First-principles data

With r2SCAN+rVV10, we obtain for La3AlVSe7 in P6_3, #173 (at T = 600 K) a frequency below which heat is carried (50%) of 32 cm-1 and a frequency below which heat is carried (90%) of 102 cm-1.

Calculations on Co2NiIr in I-4m2, #119 with DFT (r2SCAN) yield a states at Fermi level with spin-orbit coupling of 0.72 per eV per atom and a cohesive energy with spin-orbit coupling of 5.06 eV/atom.

With DFT (PBEsol), we obtain for dimagnesium carbide (Mg2C) in Fm-3m, #225 (+1.5% equibiaxial strain in (001)) (remark: without LO-TO splitting) a top optical phonon of 382 cm-1.

With DFT (r2SCAN), we obtain for K2Pu2O7 in C2/c, #15 (remark: without LO-TO splitting) a top optical phonon of 775 cm-1.

Calculations on Sc3PdGaSn in I4/mmm, #139 with DFT (r2SCAN) yield a density of states within about 0.4 eV of the Fermi level of 0.719 states/eV per atom, a shear modulus (Hill average) of 32.28 GPa, a Young's modulus (Hill average) of 85.91 GPa, an energy of mixing from Sc3PdGa2 and Sc3PdSn2 in the P4/mmm structure of 22.70 meV/atom, a Poisson's ratio (Hill average) of 0.331 and a longitudinal speed of sound in a polycrystal of 4.618 km/s.

Calculations on Nb4Cr2C3P3 in C2/c with DFT (r2SCAN) yield a magnetisation of 0.33 T and a spin polarisation at Fermi level of 33 %.

With DFT (r2SCAN), we obtain for Mg3Cd(CO3)4 in R32 a mean Bader basin volume (Mg) of 4.7 Å³, a mean Bader basin volume (Cd) of 14.6 Å³, a mean Bader basin volume (C) of 2.8 Å³ and a mean Bader basin volume (O) of 13.4 Å³.

With DFT (r2SCAN), we obtain for Na6Pb3P4S16 in R3m, #160 a static permittivity of 13.7.

With r2SCAN+rVV10 shifted to the HSE06 gap, we obtain for C8H16Cl2N2OPtS in P-1 an onset of direct absorption at 1 per μm of 5.02 eV, a computed onset above band gap of 0.83 eV, an onset of direct absorption at 10 per μm of 5.08 eV, a direct absorption at 589 nm of 0.00 per μm and an efficiency of an ideal solar cell 0.5 μm thick by direct absorption of 0.0 %.

Calculations on chalcopyrite ZnGeSb2 in I-42d with r2SCAN+rVV10 yield an electrons per atom (filled shells, Zn 3d) of 10, a band centre from the valence band top (filled shells, Zn 3d) of -7.49 eV, an electrons per atom (filled shells, Ge 4s) of 1.4, a band centre from the valence band top (filled shells, Ge 4s) of -9.51 eV, an electrons per atom (filled shells, Ge 4p) of 2.6 and an electrons per atom (filled shells, Sb 5s) of 1.7.

With r2SCAN+rVV10, we obtain for SrAgVTe3 in P2_1/m, #11 a net moment of 0.33 μB/atom.

With BEEF-vdW, we obtain for SrPtGe3 in I4mm, #107 (5 GPa) a density of states within about 0.2 eV of the Fermi level of 0.331 states/eV per atom.